Calculated properties

We ran r2SCAN on ZnAl$_{2}$ (P$\bar{3}$m1, #164) and found that its unit-cell volume is 46.56 Å³, its number of atoms in the cell is 3 and its volume per atom is 15.52 Å³.
When YZn$_{3}$P$_{3}$ (P6$_{3}$/mmc, #194) is calculated with r2SCAN, the unit-cell volume (Z = 2) is 270.5 Å³ and the volume per atom is 19.32 Å³.
We ran r2SCAN+rVV10 on Sn$_{5}$Te$_{4}$ (P$\bar{3}$m1, #164) and found that its volume of the conventional unit cell (63 atoms) is 2039 Å³.
We ran r2SCAN on rock-salt VC (Fm-3m) and found that its unit cell volume (Z = 4) is 71.81 Å³ and its volume per atom is 8.977 Å³.
When Zn$_{2}$SSe (R$\bar{3}$m, #166) is calculated with PBEsol, the cell volume V (hexagonal axes) is 204.2 Å³ and the number of formula units Z is 3.
When Ba3Ti2ZrO9 (Amm2) is calculated with PBE, the cell volume V (Z = 2) is 415.5 Å³.
When KCaBrI2 (P21/m) is calculated with r2SCAN, the unit cell volume is 418.9 Å³ and the number of formula units Z is 2.
When trigonal Te (P3$_{1}$21, #152) is calculated with r2SCAN+rVV10, the volume of the conventional unit cell (3 atoms) is 103.1 Å³.
We ran HSE06 on CdTiO3 (Pna21) and found that its unit cell volume is 219.8 Å³, its number of atoms in the cell is 20 and its volume per atom is 10.99 Å³.
When AgI3 (Cm) is calculated with r2SCAN+rVV10, the conventional cell volume (Z = 2) is 287.0 Å³.
We ran r2SCAN+U on CaCoF$_{6}$ (P$\bar{1}$, #2) and found that its volume of the conventional unit cell is 104.7 Å³ and its number of atoms in the cell is 8.
We ran rev-vdW-DF2 on CsTaCl$_{6}$ (F$\bar{4}$3m, #216) and found that its unit cell volume is 1046 Å³, its number of formula units Z is 4 and its volume per atom is 32.68 Å³.
When MgVO$_{3}$ (R$\bar{3}$, #148) is calculated with r2SCAN, the unit cell volume (hexagonal axes) is 299.4 Å³, the number of atoms in the cell is 30 and the volume per atom is 9.980 Å³.
We ran PBEsol+D3 on ordered BaSe$_{0.75}$Te$_{0.25}$ (I4/mmm, #139) and found that its volume of the conventional unit cell is 581.2 Å³ and its number of atoms in the cell is 16.
We ran LDA on CaCoNiGe$_{2}$ (I$\bar{4}$m2, #119) (remark: doubtful) and found that its unit-cell volume (Z = 2) is 152.7 Å³.
We ran r2SCAN on Hf$_{4}$CuP$_{4}$ (P$\bar{6}$m2, #187) and found that its unit cell volume is 151.8 Å³ and its number of atoms in the cell is 9.
We ran r2SCAN on Li$_{2}$PdF$_{5}$ (C2/c, #15) and found that its volume of the conventional unit cell is 350.4 Å³ and its number of atoms in the cell is 32.
We ran r2SCAN on CrMnFeGe (F$\bar{4}$3m, #216) and found that its conventional cell volume (Z = 4) is 202.1 Å³.
When La2PtCu (Amm2) is calculated with r2SCAN, the conventional cell volume is 202.2 Å³ and the number of formula units Z is 2.
We ran PBEsol on LiCu$_{2}$VSe$_{4}$ (P$\bar{4}$2m, #111) and found that its unit cell volume is 184.7 Å³ and its number of atoms in the cell is 8.
When monoclinic TaNi$_{3}$ is calculated with r2SCAN+rVV10, the unit cell volume is 190.1 Å³ and the number of atoms in the cell is 16.
When monoclinic CoGe is calculated with PBE, the volume of the unit cell is 214.2 Å³ and the number of formula units Z is 8.
When InAl2BAs4 (P3m1) is calculated with MACE-MPA-0 (machine-learned potential), the unit cell volume (8 atoms) is 182.0 Å³.
When ordered ZnS$_{0.25}$Se$_{0.75}$ (P3m1, #156) is calculated with PET-OMAD-S (machine-learned potential), the unit cell volume (8 atoms) is 172.6 Å³.